| compound | space group | theory | result |
|---|---|---|---|
| Mg4Ag5Zn | P4/mmm | DFT (r2SCAN) | conventional cell volume 174.7 Å³; number of formula units Z 1; volume per atom 17.47 Å³ |
| CuP2MoSe6 | C2 | rev-vdW-DF2 | conventional cell volume (20 atoms) 452.0 Å³ |
| Pt₂SeTe₃ | P1 | DFT-PBEsol | conventional cell volume 138.9 Å³; number of formula units Z 1; volume per atom 23.15 Å³ |
| ZrVO₄ | P2/c | DFT (r2SCAN) | conventional cell volume (12 atoms) 124.8 Å³ |
| ZrAl₂Ge | I4/mmm | DFT (LDA) | conventional cell volume (8 atoms) 133.9 Å³ |
| ordered ZnSe₀.₅Te₀.₅ | P3m1 | DFT-PBE | conventional cell volume (4 atoms) 106.2 Å³; volume per atom 26.56 Å³ |
| BaHfTe₃ | R3̄c | SCAN+rVV10 | conventional cell volume (hexagonal axes) 1031 Å³; number of atoms in the cell 30; volume per atom 34.37 Å³ |
| CuAlS2 | P-4m2 | OFR2 | conventional cell volume (4 atoms) 72.36 Å³ |
| Fe₂SiO₃Se | Ima2 | r2SCAN+rVV10 | conventional cell volume 457.5 Å³; number of atoms in the cell 28 |
| Y3C | C2/m | rev-vdW-DF2 | conventional cell volume (16 atoms) 398.7 Å³ |
| HfGeSi₂O₈ | I4̄m2 | LAK | conventional cell volume 243.7 Å³; number of formula units Z 2; volume per atom 10.15 Å³ |
| In₂GaAs₃ | I4̄m2 | PET-OMAD-S (machine-learned potential) | conventional cell volume 316.2 Å³; number of atoms in the cell 12 |
| Bi₂Mg₆Al₃SbTe₆ | P31m | r2SCAN+rVV10 | conventional cell volume 585.0 Å³; number of atoms in the cell 18 |
| ZrRh2Li | P4/mmm | DFT (r2SCAN) | conventional cell volume 59.80 Å³; number of formula units Z 1; volume per atom 14.95 Å³ |
| Mn₃C₄ | Immm | DFT-PBEsol | conventional cell volume 105.9 Å³; number of formula units Z 2; volume per atom 7.567 Å³ |
| CaIrAl₃Ga₃ | P4mm | DFT (r2SCAN) | conventional cell volume 150.2 Å³; number of atoms in the cell 8; volume per atom 18.78 Å³ |
| HgTe (mercury telluride) | Pnma | HSE06+D3(BJ) | conventional cell volume 248.6 Å³; number of atoms in the cell 8 |
| CdZn2S2Se | I-4m2 | DFT (r2SCAN) | conventional cell volume 269.7 Å³; number of formula units Z 2 |
| chalcopyrite silver aluminum selenide | - | DFT (r2SCAN) | conventional cell volume 393.8 Å³; number of atoms in the cell 16 |
| SbAs (antimony arsenide) | P2/m | r2SCAN+rVV10 | conventional cell volume 107.3 Å³; number of atoms in the cell 4 |
| Hf2ZrGeO8 | Pmm2 | MACE-MPA-0 (machine-learned potential) | conventional cell volume (Z = 1) 134.6 Å³ |
| SrHfO₃ (strontium hafnate) | Cmcm | DFT (r2SCAN) | conventional cell volume (Z = 8) 547.2 Å³; volume per atom 13.68 Å³ |
| Mg₂SiO₄ (magnesium orthosilicate) | P3̄m1 | r2SCAN-L | conventional cell volume (14 atoms) 145.0 Å³ |
| layered LiRhO₂ | - | DFT (r2SCAN) | conventional cell volume (hexagonal axes) 112.6 Å³; number of formula units Z 3 |